- 78.6Al$_2$O$_3$·21.4HfO$_2$ glass: r2SCAN+rVV10 (remark: a learned potential made the glass) average Born dynamical charge of aluminum 2.81 e, average Born dynamical charge of hafnium 4.46 e, average Born dynamical charge of oxygen -1.93 e
- 69.3HfO$_2$·30.7Al$_2$O$_3$ glass: r2SCAN+rVV10 (remark: a learned potential made the glass) average Born dynamical charge of aluminum 2.96 e, average Born dynamical charge of hafnium 4.82 e, average Born dynamical charge of oxygen -2.22 e
- 56.7Al$_2$O$_3$·33.3HfO$_2$·10Nb$_2$O$_5$ glass: r2SCAN+rVV10 (remark: a learned potential made the glass) average Born dynamical charge of aluminum 2.98 e, average Born dynamical charge of hafnium 4.75 e, average Born dynamical charge of niobium 5.36 e, average Born dynamical charge of oxygen -2.10 e
- amorphous Ta38Si30Zr22Y10 oxide: r2SCAN+rVV10 (remark: a learned potential made the glass) average Born dynamical charge of oxygen -2.22 e, average Born dynamical charge of silicon 3.66 e, average Born dynamical charge of tantalum 5.54 e, average Born dynamical charge of yttrium 3.96 e, average Born dynamical charge of zirconium 5.02 e
- 44.4TiO$_2$·38.6GeO$_2$·17Ta$_2$O$_5$ glass: r2SCAN+rVV10 (remark: a learned potential made the glass) average Born dynamical charge of germanium 3.78 e, average Born dynamical charge of oxygen -2.27 e, average Born dynamical charge of tantalum 6.07 e, average Born dynamical charge of titanium 4.78 e
- (SnO$_2$)$_{0.778}$(In$_2$O$_3$)$_{0.111}$(ZnO)$_{0.111}$ glass: r2SCAN+rVV10 (remark: a learned potential made the glass) average Born dynamical charge of indium 3.38 e, average Born dynamical charge of oxygen -2.08 e, average Born dynamical charge of tin 4.08 e, average Born dynamical charge of zinc 2.22 e
- 83.7TiO$_2$·16.3Ta$_2$O$_5$ glass: r2SCAN+rVV10 (remark: a learned potential made the glass) average Born dynamical charge of oxygen -2.63 e, average Born dynamical charge of tantalum 6.56 e, average Born dynamical charge of titanium 5.32 e
- amorphous Si56Al30P14 oxide: r2SCAN+rVV10 (remark: a learned potential made the glass) average Born dynamical charge of aluminum 2.72 e, average Born dynamical charge of oxygen -1.61 e, average Born dynamical charge of phosphorus 3.49 e, average Born dynamical charge of silicon 3.20 e
- 83SiO$_2$·10.5P$_2$O$_5$·6.4Li$_2$O glass: r2SCAN+rVV10 (remark: a learned potential made the glass) average Born dynamical charge of lithium 1.07 e, average Born dynamical charge of oxygen -1.57 e, average Born dynamical charge of phosphorus 3.38 e, average Born dynamical charge of silicon 3.22 e
- 76.5SnO$_2$·23.5Al$_2$O$_3$ glass: r2SCAN+rVV10 (remark: a learned potential made the glass) average Born dynamical charge of aluminum 2.96 e, average Born dynamical charge of oxygen -2.01 e, average Born dynamical charge of tin 4.08 e
- (Ga$_2$O$_3$)$_{0.297}$(In$_2$O$_3$)$_{0.266}$(ZnO)$_{0.438}$ glass: r2SCAN+rVV10 (remark: a learned potential made the glass) average Born dynamical charge of gallium 2.89 e, average Born dynamical charge of indium 3.20 e, average Born dynamical charge of oxygen -2.04 e, average Born dynamical charge of zinc 2.11 e
- amorphous B59Si41 oxide: r2SCAN+rVV10 (remark: a learned potential made the glass) average Born dynamical charge of boron 2.20 e, average Born dynamical charge of oxygen -1.54 e, average Born dynamical charge of silicon 3.25 e
- 41.9SnO$_2$·20.3In$_2$O$_3$·14.9Ga$_2$O$_3$·23WO$_3$ glass: r2SCAN+rVV10 (remark: a learned potential made the glass) average Born dynamical charge of gallium 3.16 e, average Born dynamical charge of indium 3.45 e, average Born dynamical charge of oxygen -2.04 e, average Born dynamical charge of tin 4.13 e, average Born dynamical charge of tungsten 5.33 e
- Si$_{0.49}$B$_{0.37}$Al$_{0.14}$O$_{0.732}$N$_{0.675}$ glass: r2SCAN+rVV10 (remark: a learned potential made the glass) average Born dynamical charge of aluminum 2.77 e, average Born dynamical charge of boron 2.09 e, average Born dynamical charge of nitrogen -2.11 e, average Born dynamical charge of oxygen -1.81 e, average Born dynamical charge of silicon 3.24 e
- amorphous Sb43Ge11Se25Te21: r2SCAN+rVV10 (remark: a learned potential made the glass) average Born dynamical charge of germanium 2.02 e, average Born dynamical charge of antimony 2.02 e, average Born dynamical charge of selenium -2.49 e, average Born dynamical charge of tellurium -2.06 e
- In$_{18}$As$_{20}$Se$_{62}$ glass: r2SCAN+rVV10 (remark: a learned potential made the glass) average Born dynamical charge of arsenic 2.04 e, average Born dynamical charge of indium 3.14 e, average Born dynamical charge of selenium -1.57 e
- 91.3SiO$_2$·5.4Al$_2$O$_3$·3.3P$_2$O$_5$ glass: r2SCAN+rVV10 (remark: a learned potential made the glass; the cells have voids) average Born dynamical charge of aluminum 2.64 e, average Born dynamical charge of oxygen -1.58 e, average Born dynamical charge of phosphorus 3.47 e, average Born dynamical charge of silicon 3.17 e
- Ge$_{23}$Sb$_{20}$Te$_{19}$S$_{38}$ glass: r2SCAN+rVV10 (remark: a learned potential made the glass) average Born dynamical charge of germanium 2.38 e, average Born dynamical charge of sulfur -2.10 e, average Born dynamical charge of antimony 2.75 e, average Born dynamical charge of tellurium -1.57 e
- As$_{18}$Se$_{82}$ glass: r2SCAN+rVV10 (remark: a learned potential made the glass) average Born dynamical charge of arsenic 1.64 e, average Born dynamical charge of selenium -0.36 e
- 67.5SnO$_2$·19.9Al$_2$O$_3$·12.6Ga$_2$O$_3$ glass: r2SCAN+rVV10 (remark: a learned potential made the glass) average Born dynamical charge of aluminum 2.97 e, average Born dynamical charge of gallium 3.02 e, average Born dynamical charge of oxygen -2.01 e, average Born dynamical charge of tin 4.02 e
- Si$_{10}$B$_{20}$N$_{30}$H$_{40}$ glass (at.%, mass density 2.261 g cm⁻³): r2SCAN+rVV10 (remark: a learned potential made the glass) average Born dynamical charge of boron 1.72 e, average Born dynamical charge of hydrogen -0.08 e, average Born dynamical charge of nitrogen -2.00 e, average Born dynamical charge of silicon 2.88 e
- amorphous Ge84Pb16 oxide: r2SCAN+rVV10 (remark: a learned potential made the glass) average Born dynamical charge of germanium 3.39 e, average Born dynamical charge of oxygen -1.80 e, average Born dynamical charge of lead 2.83 e
- 71.8TiO$_2$·28.2Nb$_2$O$_5$ glass: r2SCAN+rVV10 (remark: a learned potential made the glass) average Born dynamical charge of niobium 6.34 e, average Born dynamical charge of oxygen -2.58 e, average Born dynamical charge of titanium 5.30 e
- 76.5ZnO·23.5Al$_2$O$_3$ glass: r2SCAN+rVV10 (remark: a learned potential made the glass) average Born dynamical charge of aluminum 2.67 e, average Born dynamical charge of oxygen -1.92 e, average Born dynamical charge of zinc 2.04 e
- (ZnO)$_{0.64}$(SnO$_2$)$_{0.36}$ glass: r2SCAN+rVV10 (remark: a learned potential made the glass) average Born dynamical charge of oxygen -2.08 e, average Born dynamical charge of tin 3.99 e, average Born dynamical charge of zinc 2.17 e
- 68.1Al$_2$O$_3$·23GeO$_2$·8.8B$_2$O$_3$ glass: r2SCAN+rVV10 (remark: a learned potential made the glass) average Born dynamical charge of aluminum 2.83 e, average Born dynamical charge of boron 2.24 e, average Born dynamical charge of germanium 3.48 e, average Born dynamical charge of oxygen -1.83 e
- amorphous Hf51Al49 oxynitride with 12% N: r2SCAN+rVV10 (remark: a learned potential made the glass) average Born dynamical charge of aluminum 2.94 e, average Born dynamical charge of hafnium 4.82 e, average Born dynamical charge of nitrogen -2.81 e, average Born dynamical charge of oxygen -2.29 e
- 95ZrO$_2$·5SrO glass: r2SCAN+rVV10 (remark: a learned potential made the glass) average Born dynamical charge of oxygen -2.58 e, average Born dynamical charge of strontium 2.70 e, average Born dynamical charge of zirconium 5.14 e
- amorphous Al43Na29Si28 oxide: r2SCAN+rVV10 (remark: a learned potential made the glass) average Born dynamical charge of aluminum 2.55 e, average Born dynamical charge of sodium 1.09 e, average Born dynamical charge of oxygen -1.66 e, average Born dynamical charge of silicon 2.98 e
- amorphous In54Sn30Zn16 oxide: r2SCAN+rVV10 (remark: a learned potential made the glass) average Born dynamical charge of indium 3.29 e, average Born dynamical charge of oxygen -2.12 e, average Born dynamical charge of tin 4.00 e, average Born dynamical charge of zinc 2.19 e
- amorphous Si52Al30B10Ba8 oxide: r2SCAN+rVV10 (remark: a learned potential made the glass) average Born dynamical charge of aluminum 2.71 e, average Born dynamical charge of boron 2.14 e, average Born dynamical charge of barium 2.60 e, average Born dynamical charge of oxygen -1.67 e, average Born dynamical charge of silicon 3.17 e
- amorphous Zr53Hf32Si15 oxynitride with 38% N: r2SCAN+rVV10 (remark: a learned potential made the glass) average Born dynamical charge of hafnium 4.85 e, average Born dynamical charge of nitrogen -3.18 e, average Born dynamical charge of oxygen -2.62 e, average Born dynamical charge of silicon 3.46 e, average Born dynamical charge of zirconium 5.04 e